Simulation summary

BaSrMg2F8 (I-4)
functional: r²SCAN
shear modulus: 13.6 GPa
E-modulus: 37.8 GPa
transverse contraction ratio: 0.40
theoretical density: 3.86 g cm⁻³
B: 59.6 GPa
universal elastic anisotropy index: 9.1

cubic Hf-Mn-Ir-Rh compound HfMnIrRh (F-43m)
functional: r²SCAN
formation energy: -0.87 eV per atom

orthorhombic lanthanum samarium rhodium silicide LaSmRh4Si4 (Cmmm), (010) in-plane biaxial strain of -0.5%
functional: GGA-PBEsol
lattice parameter along the a axis: 5.730 Å
lattice parameter b: 10.20 Å
cell parameter along the c axis: 5.730 Å
theoretical density: 8.063 g cm⁻³
⟨dNN⟩: 2.536 Å
shortest Rh nearest-neighbour distance: 2.384 Å

cubic molybdenum oxide MoO3 (I23)
functional: r²SCAN
theoretical density: 4.47 g cm⁻³
energy above the convex hull of competing phases: -31 meV/atom
cohesion energy: 5.61 eV per atom
measured: MoO3 (Pnma): density 4.632 g/cm³; MoO3 (orthorhombic, Pnma): cohesive energy 2136 kJ/mol (atomization energy at 0 K)

orthorhombic Y-Fe compound Y3Fe (Cmcm)
functional: r²SCAN
product of resistivity and electron mean free path along the least favourable axis: 70.5 ×10⁻¹⁶ Ω m²

rhombohedral chromium gallium carbide Cr2GaC (R3m)
functional: r²SCAN
Cr 3d contribution to N(EF) in states per eV per Cr atom: 0.76
Ga 4s contribution to N(EF) in states per eV per Ga atom: 0.027
Ga 4p contribution to N(EF) in states per eV per Ga atom: 0.099
C 2p contribution to N(EF) in states per eV per C atom: 0.10

FrCu(SO4)2 (P-1)
functional: r2SCAN shifted to the HSE06 gap
computed absorption onset relative to the band gap: 0.03 eV
photon energy at which the direct absorption coefficient reaches 10 μm⁻¹: 2.40 eV
direct absorption coefficient at 589 nm: 0.00 per μm
ideal solar conversion efficiency of a 0.5 micron thick PV cell without phonon-assisted absorption: 17.3 %

Ti2Se3 (R-3m)
functional: PBEsol+DMFT
computed energy gap: 0.00 eV

monoclinic In6P3Sb2As (C2/m)
functional: GGA-PBEsol
bulk modulus B: 70 GPa

orthorhombic Hf-Ni-Zn compound Hf2NiZn3 (Pmm2)
functional: r²SCAN
11 component of the elastic stiffness tensor in Voigt notation: 157 GPa
12 component of the elastic stiffness tensor in Voigt notation: 89.5 GPa
13 component of the elastic stiffness tensor in Voigt notation: 91.1 GPa
22 component of the elastic stiffness tensor in Voigt notation: 237 GPa
23 component of the elastic stiffness tensor in Voigt notation: 85.5 GPa
33 component of the elastic stiffness tensor in Voigt notation: 241 GPa

MnOF (Imma)
functional: r2SCAN+U
zz component of the Mn electric-field-gradient tensor in its principal axis system: 1.28 ×10²¹ V/m²
η of the EFG at Mn: 0.34
Mn quadrupolar coupling constant CQ (absolute value): 10.2 MHz
highest zero-field quadrupole resonance frequency of the Mn nuclei: 2.99 MHz
zz component of the O electric-field-gradient tensor in its principal axis system: -7.94 ×10²¹ V/m²
η of the EFG at O: 0.34

PtTiO4 (I41md)
functional: r2SCAN+SOC
remark: The undoped crystal's own electrons and holes change the coefficient by 10 μV/K or more up to 10¹⁹ per cm³ at 900 K, and the second set's often at heavier doping and lower temperature too. Those values hang on the gap, and on giving electrons and holes the same relaxation time. r2SCAN usually makes a gap too narrow. HSE06 gives these bands a gap of 2.34 eV
Seebeck coefficient S (undoped, DOS scattering, 600 K): -588 μV/K
Seebeck coefficient S (undoped, DOS scattering, 900 K): -412 μV/K

double perovskite Pr2MgIrO6
functional: r²SCAN
electron effective mass: 2.80 m0

amorphous Fe88B7P5
functional: r²SCAN
remark: a learned potential made the glass
density (d): 7.390 g cm⁻³
CN_avg: 12.415
bond length averaged over all bonds: 2.545 Å
formation energy per atom: 0.052 eV per atom

monoclinic As2Te3(001)/rhombohedral Bi2Te2S(0001) junction
functional: r2SCAN+rVV10
work of separation per unit area: 0.29 J/m^2
minimum atom–atom distance between film and substrate: 3.41 Å

tetragonal lanthanum palladium fluoride LaPd2F11 (I4/mcm)
functional: r²SCAN
E_hull: 29 meV/atom
cohesion energy: 3.82 eV per atom
theoretical density: 4.50 g cm⁻³

tetragonal Sr-Ag-Zn compound Sr2Ag3Zn5 (P-4m2)
functional: r²SCAN
imaginary part of the interband dielectric function at 3 eV: 3.9
imaginary part of the interband dielectric function at 5 eV: 4.1

rhombohedral NaAg(BF4)2 (R-3)
functional: r²SCAN
average Bader charge of Na: 0.93 e
average Bader charge of Ag: 0.87 e
average Bader charge of B: 2.52 e
average Bader charge of F: -0.85 e

CaCu6Sb2 (P4/mmm)
functional: r²SCAN
Drude plasma frequency: 5.30 eV
vF,rms: 7.87 ×10⁵ m/s
ρ·λ: 14.5 ×10⁻¹⁶ Ω m²
plasma frequency along the direction where it is lowest: 4.93 eV
maximum Drude plasma frequency: 5.47 eV
ρλ product along the best axis: 13.8 ×10⁻¹⁶ Ω m²

monoclinic strontium chromium oxide Sr2Cr2O7 (C2/m)
functional: r2SCAN+U
formation energy: -2.45 eV per atom

trigonal RbLiSiH6 (P312)
functional: r2SCAN shifted to the HSE06 gap
photon energy at which the direct absorption coefficient reaches 1 μm⁻¹: 4.13 eV
computed absorption onset relative to the band gap: 0.98 eV
photon energy at which the direct absorption coefficient reaches 10 μm⁻¹: 5.28 eV
direct absorption coefficient at 589 nm: 0.00 per μm
ideal solar conversion efficiency of a 0.5 micron thick PV cell without phonon-assisted absorption: 0.4 %

tetragonal Rh-Pt-Zn compound Rh2PtZn (I-4m2)
functional: r²SCAN
abs. cross section per particle volume (small sphere in water, 400–700 nm): 9.4 μm²/μm³
abs. cross section per particle volume (small sphere in water, 700–1350 nm): 2.8 μm²/μm³

TlAlF4 (C2/c)
functional: r²SCAN
bulk modulus divided by modulus of rigidity: 1.69
longitudinal sound velocity: 3.83 km s⁻¹
S-wave velocity VS: 2.20 km s⁻¹
vm: 2.45 km s⁻¹
Debye temperature θD: 305 K
minimum lattice contribution to the thermal conductivity: 0.80 W/(m K)

triclinic magnesium titanium vanadium oxide MgTi3V5O16 (P1)
functional: HSE
computed energy gap: 1.04 eV